Computed values

MACE-MPA-0 (machine-learned potential) gives L10 NiFe in P4/mmm a volume of the conventional unit cell of 22.77 Å³ and a number of formula units Z of 1.